First-principles data

1. matlockite-type BaClF: r2SCAN shifted to the HSE06 gap n_∞ 1.68, ion-clamped dielectric constant 2.83, index of refraction n for 589 nm light 1.70, Δn (long-wavelength limit) 0.011, 589 nm birefringence 0.012, Abbe number (ν_d) 57; vs observed: refractive index 1.64 (tetragonal, at 589 nm, single index listed)
2. glaserite-type K₃YbV₂O₈: r2SCAN shifted to the HSE06 gap n_∞ 1.71, ion-clamped dielectric constant 2.93, index of refraction n for 589 nm light 1.73, Δn (long-wavelength limit) 0.049, 589 nm birefringence 0.049, Abbe number (ν_d) 53
3. Hg₅Re₂O₁₀ (P2₁/c, monoclinic): r2SCAN+rVV10 shifted to the HSE06 gap n_∞ 2.28, ion-clamped dielectric constant 5.19, index of refraction n for 589 nm light 2.42, Δn (long-wavelength limit) 0.246, 589 nm birefringence 0.334, direct absorption onset at α = 1 μm⁻¹ 2.68 eV
4. CsBaVS₄ (P2₁/m, monoclinic): r2SCAN+rVV10 shifted to the HSE06 gap n_∞ 2.28, ion-clamped dielectric constant 5.20, index of refraction n for 589 nm light 2.49, Δn (long-wavelength limit) 0.121, 589 nm birefringence 0.189, direct absorption onset at α = 1 μm⁻¹ 2.64 eV
5. Fr₂SrF₄ (I4/mmm, tetragonal): r2SCAN shifted to the HSE06 gap n_∞ 1.53, ion-clamped dielectric constant 2.33, index of refraction n for 589 nm light 1.54, Δn (long-wavelength limit) 0.003, 589 nm birefringence 0.003, Abbe number (ν_d) 78
6. Cs2TiP4O13 (P-1): r2SCAN shifted to the HSE06 gap n_∞ 1.65, ion-clamped dielectric constant 2.72, index of refraction n for 589 nm light 1.67, Δn (long-wavelength limit) 0.055, 589 nm birefringence 0.065, Abbe number (ν_d) 36
7. HgGaAlTe₄ (I-4, tetragonal): r2SCAN+rVV10 shifted to the HSE06 gap n_∞ 2.97, ion-clamped dielectric constant 8.83, index of refraction n for 589 nm light 3.55, Δn (long-wavelength limit) 0.043, 589 nm birefringence 0.020, direct absorption onset at α = 1 μm⁻¹ 1.97 eV
8. Rb2Na3ReO6 (C2/m): r2SCAN shifted to the HSE06 gap n_∞ 1.96, ion-clamped dielectric constant 3.85, index of refraction n for 589 nm light 2.05, Δn (long-wavelength limit) 0.045, 589 nm birefringence 0.051, Abbe number (ν_d) 15
9. CsRbAuI (R3m, rhombohedral): r2SCAN+rVV10 shifted to the HSE06 gap n_∞ 1.91, ion-clamped dielectric constant 3.64, index of refraction n for 589 nm light 2.01, Δn (long-wavelength limit) 0.020, 589 nm birefringence 0.015, Abbe number (ν_d) 11
10. LaCoS₃ (Pnma, orthorhombic): r2SCAN shifted to the HSE06 gap n_∞ 3.56, ion-clamped dielectric constant 12.7, index of refraction n for 589 nm light 3.54, Δn (long-wavelength limit) 0.561, 589 nm birefringence 0.112, direct absorption onset at α = 1 μm⁻¹ 1.16 eV
11. Nb₂Co₂AlBi (I-42d, tetragonal): r2SCAN shifted to the HSE06 gap n_∞ 4.66, ion-clamped dielectric constant 21.7, index of refraction n for 589 nm light 6.95, Δn (long-wavelength limit) 0.014, 589 nm birefringence 0.033, direct absorption onset at α = 1 μm⁻¹ 1.51 eV
12. CaIn₂Se₄ (I422, tetragonal): r2SCAN+rVV10 shifted to the HSE06 gap n_∞ 2.63, ion-clamped dielectric constant 6.92, index of refraction n for 589 nm light 2.89, Δn (long-wavelength limit) 0.238, 589 nm birefringence 0.324, direct absorption onset at α = 1 μm⁻¹ 2.57 eV
13. CsBaVSe₄ (P2₁/m, monoclinic): r2SCAN+rVV10 shifted to the HSE06 gap n_∞ 2.45, ion-clamped dielectric constant 6.00, index of refraction n for 589 nm light 2.99, Δn (long-wavelength limit) 0.158, 589 nm birefringence 0.545, direct absorption onset at α = 1 μm⁻¹ 2.06 eV
14. BaYF5 (C2/c): r2SCAN shifted to the HSE06 gap n_∞ 1.41, ion-clamped dielectric constant 1.98, index of refraction n for 589 nm light 1.41, Δn (long-wavelength limit) 0.018, 589 nm birefringence 0.019, Abbe number (ν_d) 89
15. NaFe(SO₄)₂ (C2/m, monoclinic): r2SCAN+U shifted to the HSE06 gap n_∞ 1.71, ion-clamped dielectric constant 2.94, index of refraction n for 589 nm light 1.76, Δn (long-wavelength limit) 0.014, 589 nm birefringence 0.024, Abbe number (ν_d) 19
16. Na₂Si₂O₅ (P2₁/c, monoclinic): r2SCAN shifted to the HSE06 gap n_∞ 1.49, ion-clamped dielectric constant 2.22, index of refraction n for 589 nm light 1.50, Δn (long-wavelength limit) 0.021, 589 nm birefringence 0.022, Abbe number (ν_d) 73; vs observed: refractive index 1.51 (monoclinic, at 589 nm, middle principal value)